Calculated properties

compound  space group  method  imaginary part of the film's refractive index at 365 nm  n_film(365 nm)
scandium nickel arsenide Sc₂NiAs  Amm2  r2SCAN, with independent particles  1.95  2.31